Computed values

Task: estimate the DFT-r2SCAN result for trigonal HfHgN2 (P3m1).
Answer: unit cell volume 56.18 Å³, number of formula units Z 1 and volume per atom 14.04 Å³

Task: estimate the AM05+U result for hexagonal B2Ir3La (P6/mmm).
Answer: unit cell volume (6 atoms) 81.60 Å³